{"compound": "Cu4Zr2Se5S", "space_group": "Cm", "method": "hybrid DFT (HSE06)", "unit cell volume [Å³]": 500.4, "number of formula units Z": 2, "volume per atom [Å³]": 20.85}
{"compound": "orthorhombic Sr6Zn2Al", "space_group": "Immm, No. 71", "method": "DFT (r2SCAN)", "unit cell volume [Å³]": 1375, "number of formula units Z": 4, "volume per atom [Å³]": 38.19}
{"compound": "monoclinic HfPtSe3Te", "space_group": "Pm, No. 6", "method": "r2SCAN+D3(BJ)", "cell volume (Z = 1) [Å³]": 144.9}
{"compound": "NiRu", "space_group": "P4/mmm", "method": "TM", "volume of the unit cell [Å³]": 24.08, "number of atoms in the cell": 2}
{"compound": "YNi2In", "space_group": "R-3m", "method": "DFT-PBEsol", "unit cell volume (hexagonal axes, 12 atoms) [Å³]": 206.6}
{"compound": "tetragonal Ag2Cu2TiS4", "space_group": "I-42m, No. 121", "method": "DFT (LDA)", "volume of the unit cell [Å³]": 331.5, "number of formula units Z": 2}
{"compound": "Sr2PuO4", "space_group": "Pbam", "method": "DFT (r2SCAN)", "volume of the unit cell [Å³]": 226.1, "number of atoms in the cell": 14, "volume per atom [Å³]": 16.15}
{"compound": "cubic ScRh3B", "space_group": "Pm-3m, No. 221", "method": "DFT (r2SCAN)", "unit cell volume (Z = 1) [Å³]": 68.84}
{"compound": "rhombohedral Na4ZnSb2", "space_group": "R-3m, No. 166", "method": "SOGGA", "unit cell volume (hexagonal axes) [Å³]": 658.5, "number of formula units Z": 3}
{"compound": "tetragonal perovskite strontium hafnate", "method": "DFT-PBEsol", "volume of the unit cell [Å³]": 270.1, "number of atoms in the cell": 20, "volume per atom [Å³]": 13.50}
{"compound": "orthorhombic VW3", "space_group": "Immm, No. 71", "method": "DFT (r2SCAN)", "conventional cell volume [Å³]": 121.7, "number of atoms in the cell": 8}
{"compound": "trigonal Sc2AgAuAl2", "space_group": "P3, No. 143", "method": "r2SCAN+D3(BJ)-ATM", "cell volume (Z = 3) [Å³]": 328.7, "volume per atom [Å³]": 18.26}
{"compound": "SnBi", "space_group": "Fmmm", "method": "r2SCAN+rVV10", "cell volume (16 atoms) [Å³]": 484.3}
{"compound": "Ga2AlN3", "space_group": "P3m1", "method": "SevenNet-0 (machine-learned potential)", "unit-cell volume (Z = 1) [Å³]": 68.16, "volume per atom [Å³]": 11.36}
{"compound": "tetragonal Zr2P3S", "space_group": "P4mm, No. 99", "method": "DFT (r2SCAN)", "unit cell volume (Z = 2) [Å³]": 204.0, "volume per atom [Å³]": 17.00}
{"compound": "tetragonal Ce2MgCu2", "space_group": "P4/mbm, No. 127", "method": "DFT (r2SCAN)", "unit cell volume (10 atoms) [Å³]": 234.2, "volume per atom [Å³]": 23.42}
{"compound": "tetragonal Cu2HgSiS4", "space_group": "I-42m, No. 121", "method": "DFT-PBEsol", "cell volume (Z = 2) [Å³]": 301.0}
{"compound": "trigonal V2PdAuS4", "space_group": "P-3m1, No. 164", "method": "DFT (r2SCAN)", "unit cell volume [Å³]": 131.0, "number of atoms in the cell": 8}
{"compound": "D019 trititanium aluminide", "method": "EAM (force field)", "volume of the conventional unit cell [Å³]": 137.6, "number of atoms in the cell": 8, "volume per atom [Å³]": 17.20}
{"compound": "cubic ordered Ga0.5Al0.5Sb", "space_group": "F-43m, No. 216", "method": "PET-OMAD-S (machine-learned potential)", "unit cell volume [Å³]": 1845, "number of atoms in the cell": 64, "volume per atom [Å³]": 28.83}
{"compound": "trigonal KTlReF6", "space_group": "P-31c, No. 163", "method": "DFT (r2SCAN)", "cell volume [Å³]": 338.9, "number of formula units Z": 2, "volume per atom [Å³]": 18.83}
{"compound": "hexagonal Ni2Ge (dinickel germanide)", "space_group": "P-62m, No. 189", "method": "DFT (r2SCAN)", "unit-cell volume (Z = 3) [Å³]": 105.7}
{"compound": "NbMo", "space_group": "Cmmm", "method": "CHGNet 0.3.0 (machine-learned potential)", "volume of the unit cell (Z = 2) [Å³]": 68.13}
{"compound": "monoclinic Li12Cl9IBr2", "space_group": "C2/m, No. 12", "method": "DFT-PBE", "unit cell volume (Z = 2) [Å³]": 889.9}